First-principles data

formula & method & N$_{v}$ at 300 K [cm⁻³] & E(VB) − E(VB−1) in the spin channel of the valence-band maximum [eV] & magnitude of the VBM offset between spin channels [eV] \\
\hline
monoclinic Gd$_{2}$O$_{12}$W$_{3}$ & DFT-r2SCAN & 5e+20 & 0.00 & 0.01 \\